wurtzite aluminium nitride (space group P63mc), complex of a substitutional sulfur impurity at the nitrogen site and a substitutional germanium impurity at the aluminum site (S_N–Ge_Al)
functional: r2SCAN
metastable transition level above valence band (+2/+1): 3.24 eV
metastable transition level above valence band (+1/0): 3.30 eV

α-Al2O3 (space group R-3c), Ge on Al's site next to interstitial H
functional: HSE06
metastable transition level above valence band (+2/+1): 5.14 eV
metastable transition level below conduction band (+2/+1): 2.96 eV
metastable transition level above valence band (+1/0): 4.00 eV
metastable transition level below conduction band (+1/0): 4.10 eV

rutile germanium(IV) oxide, complex of an oxygen vacancy and a substitutional silicon impurity at the germanium site (V_O–Si_Ge)
functional: r2SCAN
metastable transition level above valence band (+2/+1): 1.80 eV
metastable transition level above valence band (+1/0): 1.61 eV

hexagonal gallium mononitride, complex of a substitutional phosphorus impurity at the nitrogen site and a substitutional carbon impurity at the gallium site (P_N–C_Ga)
functional: r2SCAN
remark: C_Ga–P_N(+5) may not be converged; C_Ga–P_N can rearrange into a lower defect
metastable transition level above valence band (+5/+4): 0.18 eV

monoclinic hafnium(IV) oxide, complex of a substitutional silicon impurity at the hafnium site and a substitutional barium impurity at the hafnium site (Si_Hf–Ba_Hf)
functional: r2SCAN
remark: the host may rearrange around Ba_Hf–Si_Hf(0)
metastable transition level above valence band (0/-1): 1.01 eV

cubic gallium monoarsenide, complex of hydrogen at an interstitial site and a substitutional selenium impurity at the arsenic site (H_i–Se_As)
functional: HSE06
metastable transition level above valence band (+2/+1): 0.94 eV
metastable transition level below conduction band (+2/+1): 0.41 eV

anatase TiO2 (space group I41/amd), Mg on Ti's site next to N on O's site
functional: HSE06
metastable transition level above valence band (-2/-3): 2.10 eV
metastable transition level below conduction band (-2/-3): 1.54 eV

monoclinic zirconium(IV) oxide (space group P21/c), complex of a substitutional lanthanum impurity at the zirconium site and a substitutional aluminum impurity at the zirconium site (La_Zr–Al_Zr)
functional: HSE06
metastable transition level above valence band (-1/-2): 1.50 eV
metastable transition level below conduction band (-1/-2): 3.71 eV